VSn (space group P6/mmm)
functional: PBEsol+DMFT
largest lasting magnetic moment of any d shell in the paramagnetic regime: 0.487 Bohr magnetons
largest unscreened (instantaneous) d-shell local moment: 1.982 Bohr magnetons
quasiparticle mass enhancement 1/Z: 1.565

CsFe₂As₂ (space group I4/mmm)
functional: r²SCAN
theoretical density: 5.39 g/cm^3
decomposition energy (negative if stable): -80 meV atom⁻¹
cohesive energy (E_coh): 3.56 eV atom⁻¹